Simulation summary

We ran r2SCAN+rVV10 on C9H12LiNO3 (space group P-1, #2) and found that its elastic constant C45 is -0.8 GPa, its elastic constant C46 is 0.6 GPa and its elastic constant C56 is -0.1 GPa.
When VZr5C6 (space group C2/m) (on the lattice of HfZr5C6) is calculated with PBEsol, the DOS within ~0.4 eV of E_F is 0.299 states/eV per atom.
We ran r2SCAN+rVV10 on KAgSnBr6 (space group P-31c, #163) and found that its average atomic basin volume of potassium from Bader analysis is 21.9 Å^3, its average atomic basin volume of silver from Bader analysis is 20.2 Å^3, its average atomic basin volume of tin from Bader analysis is 14.7 Å^3 and its average atomic basin volume of bromine from Bader analysis is 39.2 Å^3.
We ran r2SCANh on ZnGa2SnN4 (space group Pc, #7) and found that its net spin moment is 0.0 Bohr magnetons per atom.
We ran r2SCAN+U+rVV10 on kapellasite (Cu3Zn(OH)6Cl2) and found that its opposite-spin valence band edge below the VBM is 0.32 eV and its onset of opposite-spin states above the bottom of the conduction band is 1.70 eV.
When Y8SiAs3Te4 (space group R-3m, #166) is calculated with r2SCAN+rVV10, the width of the hyperbolic frequency range is 0.22 eV and the mean ε2 over 800–2500 nm (interband only, no Drude term) is 1.8.
We ran r2SCAN on ordered YSc0.5In0.5N2 (space group Cmmm, #65) (-1.2% isotropic strain within the (001) plane) and found that its lowest zone-center optical phonon frequency (negative if imaginary) is 93.66 1/cm.
When Er substituting for Ca in Ca2Bi2Se5 (space group P-3m1, #164) (under the most favorable growth conditions for the defect) is calculated with r2SCAN+rVV10 with HSE06 band edges, the defect formation energy at mid-gap is -0.07 eV.
When Fe3O4 (space group Imma) is calculated with r2SCAN+U, the first-neighbor distance r(Fe–O) is 1.88 Å.
We ran PBEsol on Zr2AuGa (space group P4/mmm) (remark: without LO-TO splitting) and found that its highest Γ-point phonon frequency is 210 1/cm.
We ran r2SCAN on a neutral P vacancy in BaFe2P2 (space group I4/mmm) (P-rich) and found that its E_f is 3.8 eV.
When CaTaPd6 (space group P4/mmm, #123) is calculated with r2SCAN, the lattice parameter a is 4.007 Å, the c-axis lattice parameter is 8.052 Å, the crystallographic density D_x is 11.04 g cm⁻³, the average nearest-neighbour interatomic distance is 2.758 Å and the average distance between Pd and its 12 nearest neighbours is 2.839 Å.
When the Y3Rh2Si3(010) surface (space group Cmcm, #63) (terminated by 2 Y over 2 Si) is calculated with r2SCAN, the perpendicular relaxation of the outermost yttrium atoms away from the slab's central plane is -0.01 Å.
When a Ca(111) [Fm-3m]/InSe(0001) [R3m] Schottky contact is calculated with r2SCAN+rVV10 with HSE06 band edges (remark: this method failed a lab check: a barrier's change between two metals on one substrate), the n-type Schottky barrier is 0.960 eV and the p-type Schottky barrier is 0.164 eV.
When NiCr(PO4)2 (space group P21/m, #11) is calculated with r2SCAN+U shifted to the HSE06 gap, the index of refraction at 6° to the a-axis for a wavelength of 589 nm is 2.04, the refractive index for 589 nm light polarised parallel to the b-axis is 1.97 and the principal refractive index at 589 nm (axis nearly normal to the ab plane) is 3.72.
We ran r2SCAN+rVV10 on Ra2PoBr2 (space group P-3m1, #164) and found that its E_hull is 27 meV per atom, its cohesive energy of the solid is 3.93 eV/atom, its crystallographic density D_x is 6.21 g cm⁻³ and its E_form (SOC) is -2.141 eV/atom.